Simulation summary

1. Bi4As2Se3 in P-3m1: HSE06 theoretical least direct gap 0.62 eV, theoretical band gap with spin-orbit coupling 0.00 eV
2. cesium potassium tin sulfide (CsKSnS$_3$) in #12: r²SCAN+rVV10 electron density of states mass 1.1 m_e, effective density of conduction states at 300 K 3e+19 per cm³, distance to the next conduction band 0.10 eV, hole mass 2.4 m_e, hole density of states mass 4.0 m_e, effective density of valence states at 300 K 2e+20 per cm³
3. magnesium germanium phosphide (001) [I-42d]/aluminum arsenide (100) [F-43m] stack, lattice match 2: r²SCAN+rVV10 shortest distance across 2.37 Å
4. strontium scandium oxide (Sr$_3$Sc$_4$O$_9$) in #146, O monovacancy (VO), site 9b at 0.01 0.57 0.03: r²SCAN with HSE06 band edges (remark: The perfect crystal gains by a distortion that a defect or a carrier set off in another calculation, so it is probably unstable at 0 K, and these numbers are for the undistorted form) zero phonon line (hole capture at charge +1) 3.60 eV, relaxation energy (hole capture at charge +1) 1.26 eV, mean phonon energy (hole capture at charge +1) 49 meV, lower bound on the Huang Rhys factor (hole capture at charge +1) 26.0, classical barrier to nonradiative capture (hole capture at charge +1) 1.08 eV, emission peak if radiative (hole capture at charge +1) 2.33 eV
5. Ruddlesden-Popper ZrBa$_2$O$_4$: r2SCAN highest polar longitudinal frequency 643 cm-1
6. intermetallic Sr$_2$Ca$_3$Pt$_4$ in #14: r2SCAN plasma frequency 2.32 eV, rms Fermi velocity 3.80 ×10⁵ m/s, resistivity times mean free path 37.6 ×10⁻¹⁶ Ω m², lowest plasma frequency 2.15 eV, highest plasma frequency 2.61 eV, resistivity times mean free path along best axis 30.0 ×10⁻¹⁶ Ω m²
7. intermetallic Ba$_3$In$_2$ in #15: r2SCAN mean Bader basin volume (Ba) 35.1 Å³, mean Bader basin volume (In) 52.6 Å³
8. K2PtCl6-type cesium hexachlorotechnetate: r²SCAN+rVV10 bulk modulus 16 GPa
9. Bi$_5$O$_2$S$_5$ in #12: r2SCAN elastic constant (C46) -5.5 GPa
10. intermetallic Nb$_3$W$_4$Mo in #99, (110) face, 11.2 Å film: r²SCAN+D3(BJ)-ATM+SOC theoretical band gap 0.0 eV
11. Sc4PAsBi2 in P2/m, +3.6% shear strain between [010] and [001]: r²SCAN+SOC density of states within about 0.2 eV of the Fermi level 0.254 states/eV per atom, energy relative to the unstrained cell 4.501 meV/atom, shear stress 1.726 GPa
12. lanthanum copper sulfide (LaCuS$_2$) in #14, S-site F (FS), site 4e at 0.09 0.73 0.5: HSE06 (remark: further charges may be stable) transition level above valence band (+1/0) 2.17 eV, transition level below conduction band (+1/0) 0.02 eV